{"compound": "NiCuGa", "space_group": "P3m1, No. 156", "method": "r2SCAN", "volume of the unit cell [Å³]": 36.74, "number of atoms in the cell": 3}
{"compound": "MgLi2SiS4", "space_group": "I-42m", "method": "MACE-MPA-0 (machine-learned potential)", "volume of the unit cell (16 atoms) [Å³]": 323.6, "volume per atom [Å³]": 20.23}
{"compound": "LaCuSn", "space_group": "P63/mmc", "method": "r2SCAN", "volume of the unit cell [Å³]": 151.0, "number of formula units Z": 2}
{"compound": "Pd2TiO6", "space_group": "Cmmm", "method": "r2SCANh", "volume of the unit cell (Z = 4) [Å³]": 374.8}
{"compound": "Ta2NbVO10", "space_group": "Pm", "method": "PET-OMAD-S (machine-learned potential)", "volume of the unit cell (14 atoms) [Å³]": 235.7}
{"compound": "Hf7W6O30", "space_group": "P3, No. 143", "method": "MACE-MPA-0 (machine-learned potential)", "volume of the unit cell (43 atoms) [Å³]": 613.1}
{"compound": "marokite (CaMn2O4)", "method": "RPBE", "volume of the unit cell [Å³]": 335.2, "number of formula units Z": 4}
{"compound": "inverse spinel Mn2FeO4", "space_group": "Imma, No. 74", "method": "r2SCAN", "volume of the unit cell [Å³]": 305.8, "number of formula units Z": 4}
{"compound": "ErZrTi2P2", "space_group": "I4mm", "method": "PBEsol", "volume of the unit cell (12 atoms) [Å³]": 202.3}
{"compound": "Si7C", "space_group": "P-43m", "method": "PET-MAD-S 1.6 (machine-learned potential)", "volume of the unit cell (8 atoms) [Å³]": 137.9}
{"compound": "Fe5Al6", "space_group": "I4/mmm, No. 139", "method": "r2SCAN+rVV10", "volume of the unit cell (Z = 2) [Å³]": 268.8, "volume per atom [Å³]": 12.22}
{"compound": "Nb2WAu2", "space_group": "I4/mmm, No. 139", "method": "r2SCAN", "volume of the unit cell [Å³]": 171.7, "number of formula units Z": 2, "volume per atom [Å³]": 17.17}
{"compound": "Fe3CoPdNi3", "space_group": "Pmm2, No. 25", "method": "PET-OMat-S (machine-learned potential)", "volume of the unit cell [Å³]": 93.62, "number of atoms in the cell": 8}
{"compound": "CuInMn2O6", "space_group": "C2/c, No. 15", "method": "PBE+U", "volume of the unit cell [Å³]": 486.8, "number of atoms in the cell": 40}
{"compound": "ordered ZrSi1.75Ge0.25", "space_group": "Cm, No. 8", "method": "PBEsol", "volume of the unit cell (24 atoms) [Å³]": 395.5}
{"compound": "CsAg2CdF5", "space_group": "Immm", "method": "PET-MAD-S 1.6 (machine-learned potential)", "volume of the unit cell [Å³]": 314.0, "number of formula units Z": 2}
{"compound": "PdPtGe", "space_group": "P4/nmm, No. 129", "method": "r2SCAN", "volume of the unit cell [Å³]": 95.34, "number of formula units Z": 2, "volume per atom [Å³]": 15.89}
{"compound": "BaInAlF6", "space_group": "P312, No. 149", "method": "rMS-RPBEl", "remark": "doubtful: it relaxed to a cell whose proportions differ from the given one's by over 8%", "volume of the unit cell (9 atoms) [Å³]": 187.4}
{"compound": "Ti3AlN", "space_group": "P4/mbm", "method": "r2SCAN", "volume of the unit cell [Å³]": 138.6, "number of atoms in the cell": 10, "volume per atom [Å³]": 13.86}
{"compound": "Ni4Pt3", "space_group": "Imm2", "method": "PET-OMat-S (machine-learned potential)", "volume of the unit cell [Å³]": 182.5, "number of formula units Z": 2, "volume per atom [Å³]": 13.04}
{"compound": "Al2GeSe", "space_group": "I-42d, No. 122", "method": "PET-OMAD-S+D3(BJ) (machine-learned potential)", "volume of the unit cell [Å³]": 367.6, "number of formula units Z": 4, "volume per atom [Å³]": 22.98}
{"compound": "SrZnTi2O6", "space_group": "C2/c, No. 15", "method": "r2SCAN", "volume of the unit cell [Å³]": 580.0, "number of atoms in the cell": 40}
{"compound": "InAl2N2P", "space_group": "Cm, No. 8", "method": "SevenNet-l3i5 (machine-learned potential)", "volume of the unit cell (12 atoms) [Å³]": 183.8, "volume per atom [Å³]": 15.32}
{"compound": "PbSn3Br8", "space_group": "R-3m, No. 166", "method": "r2SCAN+rVV10", "volume of the unit cell (hexagonal axes) [Å³]": 1232, "number of atoms in the cell": 36}